Calculated properties

| Compound | Space group | Functional | Curie-Weiss temperature θCW [K] |
|---|---|---|---|
| triclinic Na2Ag3F8 | P-1 | r2SCAN meta-GGA | 2.0 |